Simulation summary

According to DFT-r2SCAN, Rb3Sr(BO3)2 (P-3m1) has a field gradient Vzz (Sr) of 0.81 ×10²¹ V/m², a field gradient's asymmetry (Sr) of 0.00, a quadrupole coupling size (Sr) of 5.97 MHz, a highest NQR line (Sr) of 0.995 MHz, a field gradient Vzz (B) of 2.66 ×10²¹ V/m² and a field gradient's asymmetry (B) of 0.00.
According to DFT-r2SCAN, glassy Ge0.69Nb0.26Ti0.05O2.13 (remark: a learned potential made the glass) has a static dielectric constant of 9.747.
At the r²SCAN+rVV10 level, ThTe3 (P21/m) shows an elastic constant (C11) of 67.6 GPa, an elastic constant (C12) of 13.2 GPa, an elastic constant (C13) of 9.5 GPa, an elastic constant (C22) of 69.2 GPa, an elastic constant (C23) of 17.8 GPa and an elastic constant (C33) of 35.5 GPa.
According to r²SCAN+rVV10, BiThNTe2 (P4/nmm) has an electron density of states mass of 1.0 m_e, an effective density of conduction states at 300 K of 2.5e+19 per cm³, a distance to the next conduction band of 0.00 eV, a hole mass of 0.80 m_e, a hole density of states mass of 2.2 m_e and an effective density of valence states at 300 K of 8e+19 per cm³.